Calculated properties

orthorhombic Cs$_{2}$KCoF$_{6}$ in No. 71 was studied in r²SCAN+U, where its rms displacement of Cs along the a axis at 298 K equals 0.139 Å, its rms vibrational amplitude of Cs in the b direction at 298 K equals 0.138 Å, its r.m.s. amplitude of thermal vibration of Cs along the c-axis at T = 298 K equals 0.131 Å, its rms displacement of K along the a axis at 298 K equals 0.115 Å, its rms vibrational amplitude of K in the b direction at 298 K equals 0.113 Å and its r.m.s. amplitude of thermal vibration of K along the c-axis at T = 298 K equals 0.110 Å. monoclinic Tl$_{2}$CrO$_{4}$ in No. 12 was studied in DFT-r2SCAN, where its rms displacement of O along the a axis at 298 K equals 0.188 Å, its rms vibrational amplitude of O in the b direction at 298 K equals 0.184 Å and its r.m.s. amplitude of thermal vibration of O along the c-axis at T = 298 K equals 0.193 Å. Within DFT-r2SCAN, Sr2Sn in Pnma is found to have an rms displacement of Sr along the a axis at 298 K of 0.138 Å, an rms vibrational amplitude of Sr in the b direction at 298 K of 0.133 Å, a r.m.s. amplitude of thermal vibration of Sr along the c-axis at T = 298 K of 0.126 Å, an rms displacement of Sn along the a axis at 298 K of 0.132 Å, an rms vibrational amplitude of Sn in the b direction at 298 K of 0.116 Å and a r.m.s. amplitude of thermal vibration of Sn along the c-axis at T = 298 K of 0.115 Å. Within r²SCAN+rVV10, triclinic NaGdCl$_{4}$ in No. 2 is found to have an rms displacement of Cl along the a axis at 298 K of 0.148 Å, an rms vibrational amplitude of Cl in the b direction at 298 K of 0.148 Å and a r.m.s. amplitude of thermal vibration of Cl along the c-axis at T = 298 K of 0.139 Å. Within r²SCAN+rVV10, K2AgAuTe2 in P-6m2 is found to have a r.m.s. amplitude of thermal vibration of Te along the c-axis at T = 298 K of 0.162 Å and a root-mean-square displacement of tellurium perpendicular to the c axis at 298 K of 0.107 Å. tetragonal Nb$_{4}$N$_{5}$ in No. 87 was studied in DFT-r2SCAN, where its r.m.s. amplitude of thermal vibration of Nb along the c-axis at T = 298 K equals 0.063 Å, its root-mean-square displacement of niobium perpendicular to the c axis at 298 K equals 0.058 Å, its r.m.s. amplitude of thermal vibration of N along the c-axis at T = 298 K equals 0.062 Å and its root-mean-square displacement of nitrogen perpendicular to the c axis at 298 K equals 0.062 Å. tetragonal HfPd$_{5}$Si in No. 123 was studied in DFT-r2SCAN, where its r.m.s. amplitude of thermal vibration of Hf along the c-axis at T = 298 K equals 0.069 Å, its root-mean-square displacement of hafnium perpendicular to the c axis at 298 K equals 0.066 Å, its r.m.s. amplitude of thermal vibration of Pd along the c-axis at T = 298 K equals 0.066 Å, its root-mean-square displacement of palladium perpendicular to the c axis at 298 K equals 0.068 Å, its r.m.s. amplitude of thermal vibration of Si along the c-axis at T = 298 K equals 0.072 Å and its root-mean-square displacement of silicon perpendicular to the c axis at 298 K equals 0.069 Å. Within r²SCAN+U, NiSiF6 in R-3 is found to have a r.m.s. amplitude of thermal vibration of Ni along the c-axis at T = 298 K of 0.074 Å, a root-mean-square displacement of nickel perpendicular to the c axis at 298 K of 0.076 Å, a r.m.s. amplitude of thermal vibration of Si along the c-axis at T = 298 K of 0.068 Å, a root-mean-square displacement of silicon perpendicular to the c axis at 298 K of 0.072 Å, a r.m.s. amplitude of thermal vibration of F along the c-axis at T = 298 K of 0.097 Å and a root-mean-square displacement of fluorine perpendicular to the c axis at 298 K of 0.096 Å. Within DFT-r2SCAN, LaAuIn in P-62m is found to have a r.m.s. amplitude of thermal vibration of La along the c-axis at T = 298 K of 0.094 Å, a root-mean-square displacement of lanthanum perpendicular to the c axis at 298 K of 0.092 Å, a r.m.s. amplitude of thermal vibration of Au along the c-axis at T = 298 K of 0.099 Å, a root-mean-square displacement of gold perpendicular to the c axis at 298 K of 0.101 Å, a r.m.s. amplitude of thermal vibration of In along the c-axis at T = 298 K of 0.096 Å and a root-mean-square displacement of indium perpendicular to the c axis at 298 K of 0.095 Å. monoclinic Ba$_{2}$GaSnAs in No. 11 was studied in r²SCAN+rVV10, where its rms displacement of Ba along the a axis at 298 K equals 0.136 Å, its rms vibrational amplitude of Ba in the b direction at 298 K equals 0.113 Å, its r.m.s. amplitude of thermal vibration of Ba along the c-axis at T = 298 K equals 0.115 Å, its rms displacement of Ga along the a axis at 298 K equals 0.117 Å, its rms vibrational amplitude of Ga in the b direction at 298 K equals 0.111 Å and its r.m.s. amplitude of thermal vibration of Ga along the c-axis at T = 298 K equals 0.131 Å. orthorhombic Zn(AsF$_{6}$)F in No. 74 was studied in DFT-r2SCAN, where its rms displacement of Zn along the a axis at 298 K equals 0.087 Å, its rms vibrational amplitude of Zn in the b direction at 298 K equals 0.122 Å, its r.m.s. amplitude of thermal vibration of Zn along the c-axis at T = 298 K equals 0.145 Å, its rms displacement of As along the a axis at 298 K equals 0.114 Å, its rms vibrational amplitude of As in the b direction at 298 K equals 0.123 Å and its r.m.s. amplitude of thermal vibration of As along the c-axis at T = 298 K equals 0.144 Å. plumboselite (Pb$_{3}$O$_{2}$(SeO$_{3}$)) in No. 36 was studied in r²SCAN+rVV10, where its rms displacement of O along the a axis at 298 K equals 0.122 Å, its rms vibrational amplitude of O in the b direction at 298 K equals 0.130 Å and its r.m.s. amplitude of thermal vibration of O along the c-axis at T = 298 K equals 0.129 Å. hexagonal LiBrO$_{4}$·3H$_{2}$O in No. 186 was studied in r²SCAN+rVV10, where its r.m.s. amplitude of thermal vibration of Li along the c-axis at T = 298 K equals 0.136 Å, its root-mean-square displacement of lithium perpendicular to the c axis at 298 K equals 0.144 Å, its r.m.s. amplitude of thermal vibration of H along the c-axis at T = 298 K equals 0.227 Å, its root-mean-square displacement of hydrogen perpendicular to the c axis at 298 K equals 0.189 Å, its r.m.s. amplitude of thermal vibration of Br along the c-axis at T = 298 K equals 0.133 Å and its root-mean-square displacement of bromine perpendicular to the c axis at 298 K equals 0.103 Å. Fe3(BO3)2 in Pnnm was studied in r²SCAN+U, where its rms displacement of Fe along the a axis at 298 K equals 0.083 Å, its rms vibrational amplitude of Fe in the b direction at 298 K equals 0.074 Å, its r.m.s. amplitude of thermal vibration of Fe along the c-axis at T = 298 K equals 0.079 Å, its rms displacement of B along the a axis at 298 K equals 0.068 Å, its rms vibrational amplitude of B in the b direction at 298 K equals 0.075 Å and its r.m.s. amplitude of thermal vibration of B along the c-axis at T = 298 K equals 0.076 Å. Within r²SCAN+rVV10, rhombohedral Bi$_{6}$TeO$_{12}$ in No. 148 is found to have a r.m.s. amplitude of thermal vibration of Bi along the c-axis at T = 298 K of 0.082 Å, a root-mean-square displacement of bismuth perpendicular to the c axis at 298 K of 0.083 Å, a r.m.s. amplitude of thermal vibration of Te along the c-axis at T = 298 K of 0.061 Å, a root-mean-square displacement of tellurium perpendicular to the c axis at 298 K of 0.079 Å, a r.m.s. amplitude of thermal vibration of O along the c-axis at T = 298 K of 0.096 Å and a root-mean-square displacement of oxygen perpendicular to the c axis at 298 K of 0.110 Å. Within r²SCAN+rVV10, orthorhombic Bi$_{3}$InS$_{6}$ in No. 36 is found to have an rms displacement of S along the a axis at 298 K of 0.117 Å, an rms vibrational amplitude of S in the b direction at 298 K of 0.111 Å and a r.m.s. amplitude of thermal vibration of S along the c-axis at T = 298 K of 0.108 Å. Within DFT-r2SCAN, double perovskite Sr$_{2}$YRuO$_{6}$ is found to have an rms displacement of Ru along the a axis at 298 K of 0.053 Å, an rms vibrational amplitude of Ru in the b direction at 298 K of 0.053 Å, a r.m.s. amplitude of thermal vibration of Ru along the c-axis at T = 298 K of 0.054 Å, an rms displacement of O along the a axis at 298 K of 0.088 Å, an rms vibrational amplitude of O in the b direction at 298 K of 0.091 Å and a r.m.s. amplitude of thermal vibration of O along the c-axis at T = 298 K of 0.090 Å. Within r²SCAN+rVV10, tetragonal Sr$_{5}$Sb$_{3}$F in No. 140 is found to have a r.m.s. amplitude of thermal vibration of Sr along the c-axis at T = 298 K of 0.121 Å, a root-mean-square displacement of strontium perpendicular to the c axis at 298 K of 0.119 Å, a r.m.s. amplitude of thermal vibration of Sb along the c-axis at T = 298 K of 0.109 Å, a root-mean-square displacement of antimony perpendicular to the c axis at 298 K of 0.104 Å, a r.m.s. amplitude of thermal vibration of F along the c-axis at T = 298 K of 0.098 Å and a root-mean-square displacement of fluorine perpendicular to the c axis at 298 K of 0.116 Å. orthorhombic LaZrO$_{2}$N in No. 62 was studied in DFT-r2SCAN, where its rms displacement of O along the a axis at 298 K equals 0.081 Å, its rms vibrational amplitude of O in the b direction at 298 K equals 0.101 Å, its r.m.s. amplitude of thermal vibration of O along the c-axis at T = 298 K equals 0.083 Å, its rms displacement of N along the a axis at 298 K equals 0.106 Å, its rms vibrational amplitude of N in the b direction at 298 K equals 0.060 Å and its r.m.s. amplitude of thermal vibration of N along the c-axis at T = 298 K equals 0.094 Å. Within r²SCAN+U, tetragonal BaSr$_{2}$CoO$_{5}$ in No. 140 is found to have a r.m.s. amplitude of thermal vibration of Ba along the c-axis at T = 298 K of 0.094 Å, a root-mean-square displacement of barium perpendicular to the c axis at 298 K of 0.085 Å, a r.m.s. amplitude of thermal vibration of Sr along the c-axis at T = 298 K of 0.081 Å, a root-mean-square displacement of strontium perpendicular to the c axis at 298 K of 0.081 Å, a r.m.s. amplitude of thermal vibration of Co along the c-axis at T = 298 K of 0.063 Å and a root-mean-square displacement of cobalt perpendicular to the c axis at 298 K of 0.073 Å. Within r²SCAN+rVV10, monoclinic Ba$_{2}$CdBr$_{6}$ in No. 14 is found to have an rms displacement of Br along the a axis at 298 K of 0.160 Å, an rms vibrational amplitude of Br in the b direction at 298 K of 0.148 Å and a r.m.s. amplitude of thermal vibration of Br along the c-axis at T = 298 K of 0.144 Å. monoclinic Sr$_{2}$SiO$_{4}$ was studied in DFT-r2SCAN, where its rms displacement of O along the a axis at 298 K equals 0.103 Å, its rms vibrational amplitude of O in the b direction at 298 K equals 0.094 Å and its r.m.s. amplitude of thermal vibration of O along the c-axis at T = 298 K equals 0.103 Å. Within DFT-r2SCAN, Cu2O(SeO3) in P21/c is found to have an rms displacement of O along the a axis at 298 K of 0.102 Å, an rms vibrational amplitude of O in the b direction at 298 K of 0.096 Å and a r.m.s. amplitude of thermal vibration of O along the c-axis at T = 298 K of 0.109 Å. orthorhombic YBiO$_{3}$ in No. 62 was studied in DFT-r2SCAN, where its rms displacement of O along the a axis at 298 K equals 0.095 Å, its rms vibrational amplitude of O in the b direction at 298 K equals 0.100 Å and its r.m.s. amplitude of thermal vibration of O along the c-axis at T = 298 K equals 0.090 Å. orthorhombic BaCdO$_{2}$ in No. 62 was studied in DFT-r2SCAN, where its rms displacement of O along the a axis at 298 K equals 0.096 Å, its rms vibrational amplitude of O in the b direction at 298 K equals 0.098 Å and its r.m.s. amplitude of thermal vibration of O along the c-axis at T = 298 K equals 0.095 Å. tetragonal K$_{2}$Na$_{4}$Be$_{2}$O$_{5}$ in No. 136 was studied in DFT-r2SCAN, where its r.m.s. amplitude of thermal vibration of O along the c-axis at T = 298 K equals 0.095 Å and its root-mean-square displacement of oxygen perpendicular to the c axis at 298 K equals 0.107 Å. trigonal HfTaMoO$_{6}$ in No. 163 was studied in r²SCAN+U, where its r.m.s. amplitude of thermal vibration of Hf along the c-axis at T = 298 K equals 0.082 Å, its root-mean-square displacement of hafnium perpendicular to the c axis at 298 K equals 0.057 Å, its r.m.s. amplitude of thermal vibration of Ta along the c-axis at T = 298 K equals 0.068 Å, its root-mean-square displacement of tantalum perpendicular to the c axis at 298 K equals 0.055 Å, its r.m.s. amplitude of thermal vibration of Mo along the c-axis at T = 298 K equals 0.054 Å and its root-mean-square displacement of molybdenum perpendicular to the c axis at 298 K equals 0.054 Å. monoclinic AlCrW$_{2}$O$_{8}$ in No. 13 was studied in r²SCAN+U, where its rms displacement of W along the a axis at 298 K equals 0.051 Å, its rms vibrational amplitude of W in the b direction at 298 K equals 0.052 Å, its r.m.s. amplitude of thermal vibration of W along the c-axis at T = 298 K equals 0.050 Å, its rms displacement of O along the a axis at 298 K equals 0.065 Å, its rms vibrational amplitude of O in the b direction at 298 K equals 0.067 Å and its r.m.s. amplitude of thermal vibration of O along the c-axis at T = 298 K equals 0.068 Å. trigonal Cu$_{2}$GaCrO$_{4}$ in No. 164 was studied in r²SCAN+U, where its r.m.s. amplitude of thermal vibration of Cu along the c-axis at T = 298 K equals 0.058 Å, its root-mean-square displacement of copper perpendicular to the c axis at 298 K equals 0.113 Å, its r.m.s. amplitude of thermal vibration of Ga along the c-axis at T = 298 K equals 0.071 Å, its root-mean-square displacement of gallium perpendicular to the c axis at 298 K equals 0.058 Å, its r.m.s. amplitude of thermal vibration of Cr along the c-axis at T = 298 K equals 0.061 Å and its root-mean-square displacement of chromium perpendicular to the c axis at 298 K equals 0.058 Å. Within r²SCAN+rVV10, hexagonal Rb$_{2}$NaP in No. 194 is found to have a r.m.s. amplitude of thermal vibration of Rb along the c-axis at T = 298 K of 0.158 Å, a root-mean-square displacement of rubidium perpendicular to the c axis at 298 K of 0.168 Å, a r.m.s. amplitude of thermal vibration of Na along the c-axis at T = 298 K of 0.187 Å, a root-mean-square displacement of sodium perpendicular to the c axis at 298 K of 0.156 Å, a r.m.s. amplitude of thermal vibration of P along the c-axis at T = 298 K of 0.150 Å and a root-mean-square displacement of phosphorus perpendicular to the c axis at 298 K of 0.125 Å. Within r²SCAN+U+rVV10, MoSeCl3 in C2/c is found to have an rms displacement of Mo along the a axis at 298 K of 0.120 Å, an rms vibrational amplitude of Mo in the b direction at 298 K of 0.123 Å, a r.m.s. amplitude of thermal vibration of Mo along the c-axis at T = 298 K of 0.107 Å, an rms displacement of Se along the a axis at 298 K of 0.152 Å, an rms vibrational amplitude of Se in the b direction at 298 K of 0.136 Å and a r.m.s. amplitude of thermal vibration of Se along the c-axis at T = 298 K of 0.133 Å. Within r²SCAN+rVV10, Cu2HgSnTe3S in Cm is found to have an rms displacement of Sn along the a axis at 298 K of 0.121 Å, an rms vibrational amplitude of Sn in the b direction at 298 K of 0.112 Å, a r.m.s. amplitude of thermal vibration of Sn along the c-axis at T = 298 K of 0.112 Å, an rms displacement of Te along the a axis at 298 K of 0.124 Å, an rms vibrational amplitude of Te in the b direction at 298 K of 0.113 Å and a r.m.s. amplitude of thermal vibration of Te along the c-axis at T = 298 K of 0.121 Å.